Computed values

MACE-MPA-0 (machine-learned potential) predicts that GeGaInTe<sub>4</sub> in I-4m2, tetragonal has a unit cell volume of 421.0 Å³ and a number of atoms in the cell of 14.
GGA-PBEsol predicts that Cs3NaAuI2Cl in Pm has a conventional cell volume of 367.9 Å³ and a number of formula units Z of 1.
SCAN gives monoclinic barium orthotitanate a unit-cell volume (28 atoms) of 494.5 Å³ and a volume per atom of 17.66 Å³.
rVV10 gives BaGe<sub>3</sub>Te<sub>4</sub> in Pm, monoclinic a unit-cell volume of 265.2 Å³ and a number of formula units Z of 1.
r²SCAN predicts that LiSi<sub>2</sub>BO<sub>6</sub> in I-42d, tetragonal has a conventional cell volume (40 atoms) of 418.0 Å³.
r2SCAN+rVV10 gives Pb<sub>5</sub>Bi<sub>2</sub>O<sub>8</sub> in P4mm, tetragonal a unit-cell volume of 289.1 Å³ and a number of atoms in the cell of 15.
rev-vdW-DF2 predicts that SnGeO<sub>2</sub> in Cmc2<sub>1</sub>, orthorhombic has a unit-cell volume (16 atoms) of 263.9 Å³ and a volume per atom of 16.50 Å³.
r²SCAN predicts that HfZrPd<sub>4</sub>In<sub>2</sub> in P-6m2, hexagonal has a unit cell volume of 147.6 Å³ and a number of atoms in the cell of 8.